First-principles data

| Crystal | Space group | Functional | Remark | Result |
|---|---|---|---|---|
| Cd₅ZnSe₂Te₄ | P3m1, trigonal | DFT (PBEsol) | doubtful: the gap is so narrow that the bands may be inverted | electron effective mass m* 0.05 m0 |
| DyAsS | Pnma, orthorhombic | HSE06 hybrid DFT | - | undoped electrical conductivity over relaxation time at 300 K 3.9 ×10¹⁸ per Ω m s; undoped electrical conductivity over relaxation time at 600 K 10 ×10¹⁸ per Ω m s; undoped electrical conductivity over relaxation time at 900 K 17 ×10¹⁸ per Ω m s |
| Sc2InS | R3m | DFT (PBEsol) | - | cell volume per atom 20.3 Å³/atom |
| LaMg₂Ag₃ | P4/mmm, tetragonal | r2SCAN meta-GGA | - | reflectance at 450 nm 67 %; reflectance at 550 nm 71 %; reflectance at 633 nm 68 %; reflectance at 650 nm 69 % |